Computed values

r²SCAN gives CrRh5 (space group Cmmm) an elastic shear modulus of 152 GPa and an elastic modulus (E) of 376 GPa.
HSE predicts that F4GeMn (space group C2/c) has a calculated direct gap E_g^dir of 4.57 eV.
r²SCAN predicts that AsBeCaH (space group P3m1) has a direction-averaged hole mass m_h (harmonic mean) of 0.536 m_e, a Voigt–Reuss–Hill shear modulus of 55.39 GPa, a polycrystalline Young's modulus (Hill) of 130.7 GPa, a C11 of 169.4 GPa and a C12 of 39.31 GPa.
r2SCAN + SOC gives C28H24O4 (space group P-1) a SOC-induced valence-band spin splitting of 0.00 meV, a linear-in-k valence-band spin-splitting parameter of 0.00 eV Å, a magnitude of the conduction-band spin splitting of 0.00 meV and a SOC-induced spin-splitting parameter α (conduction band) of 0.00 eV Å.